DFT results

Calculations on Al3PTe2 (space group I4/mmm) with HSE06 (remark: doubtful: it relaxed to a cell whose proportions differ from the given one's by over 8%) yield a lowest optical phonon at the zone centre (negative if imaginary) of 35.86 cm⁻¹.

With r2SCAN, we obtain for CaSn2 (space group P-3m1) (under uniaxial strain of +1.5% in the [11-20] direction) a lowest optical phonon at the zone centre (negative if imaginary) of 128.8 cm⁻¹.

With HSE06, we obtain for MoZn5 (space group Cmmm) a lowest optical phonon at the zone centre (negative if imaginary) of 111.9 cm⁻¹.

Calculations on Ba2LaBiO6 (space group C2/m) (uniaxial ε_[010] = -4.5%, ε_⊥ = 0) with PET-OMAD-S+D3(BJ) (machine-learned potential) yield a lowest optical phonon at the zone centre (negative if imaginary) of 14.05 cm⁻¹.

With PBEsol, we obtain for InB3AsSb3 (space group Amm2) a lowest optical phonon at the zone centre (negative if imaginary) of 36.12 cm⁻¹, a reflectance at 589 nm of 40.60 %, a refractive index at 589 nm of 4.423, a refractive index at 193 nm of 1.128 and an extinction coefficient at 193 nm of 2.713.

Calculations on ZnAlAsSe (space group R3m) with PBEsol yield a lowest optical phonon at the zone centre (negative if imaginary) of 60.21 cm⁻¹, a mean electronic relative permittivity of 8.469 and a long-wavelength refractive index (mean over directions) of 2.910.

Calculations on AgCuSb (space group F-43m) with HSE06 yield a lowest optical phonon at the zone centre (negative if imaginary) of 105.7 cm⁻¹.

With PET-OMat-S (machine-learned potential), we obtain for PtPd2 (space group Cmcm) a lowest optical phonon at the zone centre (negative if imaginary) of 101.1 cm⁻¹.

Calculations on gadolinium pyrosilicate (space group C2/m) (+0.75% (100) biaxial strain) with PBEsol yield a lowest optical phonon at the zone centre (negative if imaginary) of 76.84 cm⁻¹.

Calculations on ScBi2SbS6 (space group P1) (under uniaxial strain of -2.4% in the [001] direction) with r2SCAN yield a lowest optical phonon at the zone centre (negative if imaginary) of 36.07 cm⁻¹, a mean electronic relative permittivity of 9.144 and a long-wavelength refractive index (mean over directions) of 3.024.

With MACE-MPA-0 (machine-learned potential), we obtain for CoAgInSe3 (space group Cm) (remark: not the ground state) a lowest optical phonon at the zone centre (negative if imaginary) of 34.65 cm⁻¹.

Calculations on BiAsTe3 (space group Cm) with LDA yield a lowest optical phonon at the zone centre (negative if imaginary) of 36.42 cm⁻¹.

With r2SCAN, we obtain for tetragonal platinum(II) sulfide (at 6 gigapascals) a lowest optical phonon at the zone centre (negative if imaginary) of 110.2 cm⁻¹, a mean lattice thermal conductivity at 300 K of 68.67 W/(m K), a lattice thermal conductivity across the c axis at 300 K of 69.35 W/(m K), a lattice thermal conductivity along the c axis at 300 K of 67.32 W/(m K) and a mean lattice thermal conductivity at 300 K with a single isotope of each element of 71.75 W/(m K).

Calculations on BaZnSi3 (space group I-4m2) with HSE06 yield a lowest optical phonon at the zone centre (negative if imaginary) of 114.4 cm⁻¹.

Calculations on Ba2CaSbBr2Cl (space group P4/mmm) with HSE06 yield a lowest optical phonon at the zone centre (negative if imaginary) of -65.74 cm⁻¹.

With PET-OMat-S (machine-learned potential), we obtain for Zr5Co (space group P4/mmm) (+1.5% [100]/[001] shear strain) a lowest optical phonon at the zone centre (negative if imaginary) of 50.38 cm⁻¹.

With r2SCAN, we obtain for SrSnF6 (space group R-3) a lowest optical phonon at the zone centre (negative if imaginary) of 34.10 cm⁻¹, a mean electronic relative permittivity of 1.812, a long-wavelength refractive index (mean over directions) of 1.346 and a birefringence (extraordinary less ordinary index) of 0.002.

With r²SCAN+rVV10, we obtain for SnGeO2 (space group P4/nmm) (uniaxial ε_[100] = +2%, ε_⊥ = 0) (remark: doubtful) a lowest optical phonon at the zone centre (negative if imaginary) of -105.2 cm⁻¹.

With HSE12, we obtain for TiVW2 (space group P4/mmm) a lowest optical phonon at the zone centre (negative if imaginary) of 68.19 cm⁻¹.

With MACE-MPA-0 (machine-learned potential), we obtain for Cd3Zn4S5Se2 (space group R3m) a lowest optical phonon at the zone centre (negative if imaginary) of 19.83 cm⁻¹.

Calculations on Ta2Ti2GeSi (space group P4mm) (cell parameters taken from Zr2Ti2GeSi) with r2SCAN yield a lowest optical phonon at the zone centre (negative if imaginary) of -33.11 cm⁻¹.

With PET-OMAD-S (machine-learned potential), we obtain for Ga3BNP3 (space group Amm2) a lowest optical phonon at the zone centre (negative if imaginary) of 98.75 cm⁻¹.

Calculations on CdAlAsTe (space group R3m) with LDA yield a lowest optical phonon at the zone centre (negative if imaginary) of 39.78 cm⁻¹.

Calculations on GaBP2 (space group P3m1) (-1.5% (0001) biaxial strain) with PBEsol yield a lowest optical phonon at the zone centre (negative if imaginary) of 66.30 cm⁻¹.

Calculations on Cd3Hg3S4Se2 (space group P3m1) with r2SCAN yield a lowest optical phonon at the zone centre (negative if imaginary) of 17.26 cm⁻¹.

Calculations on BiSb3S6 (space group Cm) with rVV10 yield a lowest optical phonon at the zone centre (negative if imaginary) of 46.61 cm⁻¹.

With PBEsol, we obtain for AgAsO3 (space group C2/m) a lowest optical phonon at the zone centre (negative if imaginary) of 55.85 cm⁻¹.

With SevenNet-l3i5 (machine-learned potential), we obtain for ZrPdGe2 (space group P4/nmm) a lowest optical phonon at the zone centre (negative if imaginary) of 62.41 cm⁻¹.

With HISS, we obtain for YScCTe (space group P-6m2) a lowest optical phonon at the zone centre (negative if imaginary) of 78.75 cm⁻¹.

With MACE-MPA-0 (machine-learned potential), we obtain for Cs3RbOCl2 (space group Immm) a lowest optical phonon at the zone centre (negative if imaginary) of 20.00 cm⁻¹.

With LDA, we obtain for Mg2Al2S3Te2 (space group P-3m1) a lowest optical phonon at the zone centre (negative if imaginary) of 33.06 cm⁻¹.

Calculations on NaLaSe2 (space group R-3m) with r2SCAN yield a lowest optical phonon at the zone centre (negative if imaginary) of 105.7 cm⁻¹, a mean electronic relative permittivity of 5.302, a long-wavelength refractive index (mean over directions) of 2.303 and a birefringence (extraordinary less ordinary index) of -0.265.